{"compound": "ordered Sr0.5Ca0.5N", "space_group": "C2/m, No. 12", "method": "r2SCAN meta-GGA", "remark": "may be too low, without LO-TO splitting", "upper limit of the phonon spectrum [1/cm]": 1498}